Calculated properties

Compound & Space group & Method & Result \\
\hline
NbTeSe & R3m & r²SCAN+rVV10 & μ$_{0M}$ 0.13 T; P(E$_F$) -66 % \\
Pt$_6$Rh$_2$Co & #69 & DFT-r2SCAN & μ$_{0M}$ 0.51 T; P(E$_F$) -6 % \\
GaPt$_6$Mn & #123 & DFT-r2SCAN & μ$_{0M}$ 0.47 T; P(E$_F$) 19 % \\
ZrMo2Mn9 & Cm & DFT-r2SCAN & μ$_{0M}$ 0.29 T; P(E$_F$) 6 % \\
Am$_4$Al$_6$PoO$_{12}$ & #217 & DFT-r2SCAN & μ$_{0M}$ 0.79 T \\
U$_2$LaLi$_3$Se$_6$ & #12 & DFT-r2SCAN & μ$_{0M}$ 0.23 T \\
Pu$_3$NpK$_4$O$_8$ & #166 & r²SCAN+U & μ$_{0M}$ 0.37 T \\
Al$_5$GaSr$_3$Ba$_2$ & #187 & DFT-r2SCAN & μ$_{0M}$ 0.008 T; P(E$_F$) -16 % \\
CeTcPO & P4/nmm & DFT-r2SCAN & μ$_{0M}$ 0.074 T; P(E$_F$) 67 % \\
MnTiGe & #189 & DFT-r2SCAN & μ$_{0M}$ 0.66 T; P(E$_F$) 21 % \\
MnLiCsCl$_6$ & #149 & r²SCAN+U+rVV10 & μ$_{0M}$ 0.13 T \\
ZnPtPd$_6$ & #123 & DFT-r2SCAN & μ$_{0M}$ 0.14 T; P(E$_F$) -42 % \\